{"formula": "copper gallium oxide (CuGaO2)", "sg": "I-42d", "xc": "DFT (PBEsol)", "lowest zone-center optical phonon frequency (negative if imaginary) [1/cm]": -75.39}